## PdIn/CdSe(0001) interface
r2SCAN with HSE06 band edges results
remark: this method failed a lab check: a barrier's change between two contacts on one III–V crystal; this method failed a lab check: a barrier's change between two nitrides or other such compounds on Si or Ge
Schottky barrier height for electrons: -0.07 eV
Schottky barrier height for holes: 1.48 eV

## Ag(111) on WO3(001) (monoclinic tungsten trioxide structure)
r2SCAN+rVV10 with HSE06 band edges results
Schottky barrier height for electrons: 0.34 eV

## Rh(001) on top of AlF₃(10−10)
r2SCAN+rVV10 with HSE06 band edges results
Schottky barrier height for electrons: 2.82 eV

## TiSi₂/BAs(001) interface
r2SCAN with HSE06 band edges results
remark: this method failed a lab check: a barrier's change between two contacts on one III–V crystal; this method failed a lab check: a barrier's change between two nitrides or other such compounds on Si or Ge
Schottky barrier height for electrons: 1.27 eV
Schottky barrier height for holes: 0.49 eV

## Pm-3m NiAl(110) on Fm-3m KBr(110), fit 3
r2SCAN+rVV10 with HSE06 band edges results
remark: this method failed a lab check: a barrier's change between two metals on one substrate
Schottky barrier height for electrons: 2.58 eV
Schottky barrier height for holes: 2.93 eV

## Fm-3m Au(100) on F-43m YNiBi(100)
r2SCAN+rVV10 with HSE06 band edges results
remark: this method failed a lab check: a barrier's change between two metals on one substrate
Schottky barrier height for electrons: 0.22 eV
Schottky barrier height for holes: 0.00 eV

## Sc₃CoC₄/BeTe(001) interface
r2SCAN with HSE06 band edges results
remark: this method failed its lab check
Schottky barrier height for electrons: 0.90 eV
Schottky barrier height for holes: 1.51 eV

## Pm-3n V₃Si(110) deposited on F-43m CdS(110)
r2SCAN+rVV10 with HSE06 band edges results
remark: this method failed a lab check: a barrier's change between two metals on one substrate
Schottky barrier height for electrons: -0.128 eV
Schottky barrier height for holes: 2.24 eV

## Pm-3m TiRu(110) on Fm-3m NaF(100)
r2SCAN+rVV10 with HSE06 band edges results
remark: this method failed a lab check: a barrier's change between two metals on one substrate
Schottky barrier height for electrons: 2.16 eV
Schottky barrier height for holes: 6.68 eV

## Cmcm Pd3S(110) on C2/m CuNbO3(110)
r2SCAN+rVV10 with HSE06 band edges results
remark: this method failed a lab check: a barrier's change between two metals on one substrate
Schottky barrier height for electrons: 0.90 eV
Schottky barrier height for holes: 1.34 eV

## YSi on Si(001), with segregated S
r2SCAN with HSE06 band edges results
remark: this method failed its lab check
Schottky barrier height for electrons: 0.32 eV
Schottky barrier height for holes: 0.80 eV

## Pnnm NiSb2(010) on Pna21 MgGeN2(010)
r2SCAN+rVV10 with HSE06 band edges results
remark: this method failed a lab check: a barrier's change between two metals on one substrate
Schottky barrier height for electrons: 1.86 eV
Schottky barrier height for holes: 2.31 eV

## TiN(110)/1L MoSi₂N₄ contact
r2SCAN+rVV10 with HSE06 band edges results
remark: this method failed a lab check: a barrier's change between two contacts, against spectra
Schottky barrier height for electrons: -0.0477 eV
Schottky barrier height for holes: 2.42 eV

## Pm-3m Ti₃AlC(100) deposited on Pbcn AlTaO₄(010)
r2SCAN+rVV10 with HSE06 band edges results
remark: this method failed a lab check: a barrier's change between two metals on one substrate
Schottky barrier height for electrons: 0.603 eV
Schottky barrier height for holes: 4.38 eV

## Hf₂Ga/c-BN(110) interface
r2SCAN with HSE06 band edges results
remark: this method failed its lab check
Schottky barrier height for electrons: 3.26 eV
Schottky barrier height for holes: 2.52 eV

## Bi(0001)/1L PdS₂ contact
r2SCAN+rVV10 with HSE06 band edges results
remark: this method failed a lab check: a barrier's change between two contacts, against spectra
Schottky barrier height for electrons: 0.412 eV
Schottky barrier height for holes: 1.825 eV